Simulation summary

vdW-DF gives NbZrN2 [P3m1] a conventional cell volume of 59.12 Å³ and a number of atoms in the cell of 4.
r²SCAN+rVV10 gives Sr2ZrCl8 [P-1] a conventional cell volume (22 atoms) of 619.1 Å³.
DFT-r2SCAN predicts that LaRhSn [Pnma, no. 62] has a conventional cell volume (Z = 4) of 279.0 Å³.
PET-OMat-S (machine-learned potential) predicts that ZnMoN2 [P63mc] has a conventional cell volume (Z = 2) of 85.60 Å³.
DFT-HSE06 predicts that SrZnCuGe2 [I-4m2, no. 119] has a conventional cell volume (Z = 2) of 195.1 Å³.
DFT-r2SCAN predicts that Dy2GeMoO8 [I-4m2, no. 119] has a conventional cell volume (Z = 2) of 328.1 Å³.
MACE-MPA-0 (machine-learned potential) predicts that TaW2N3 [Amm2, no. 38] has a conventional cell volume (Z = 2) of 122.1 Å³.
r²SCAN+D3(BJ) gives C7H6P2 [P21, no. 4] a conventional cell volume (30 atoms) of 350.4 Å³ and a volume per atom of 11.68 Å³.
SevenNet-l3i5 (machine-learned potential) gives Fe2CoPt8 [C2/m, no. 12] (remark: doubtful: it relaxed to a cell whose proportions differ from the given one's by over 8%) a conventional cell volume of 316.6 Å³, a number of atoms in the cell of 22 and a volume per atom of 14.39 Å³.
DFT-r2SCAN gives WFe4Al3 [Im-3m, no. 229] a conventional cell volume (16 atoms) of 189.1 Å³.
rev-vdW-DF2 predicts that IrPdGe [P-62m, no. 189] has a conventional cell volume (9 atoms) of 138.9 Å³.
vdW-DF-cx predicts that Li5TaO5 [C2/m] has a conventional cell volume of 218.6 Å³ and a number of formula units Z of 2.